DFT results

[r2SCAN+rVV10] potassium cadmium phosphide (K4CdP2) (R-3m): volume = 35 Å³ per atom
[r2SCAN+rVV10] ZrHf2C3 (P-3m1): density of states within about 0.2 eV of the Fermi level = 0.122 states/eV per atom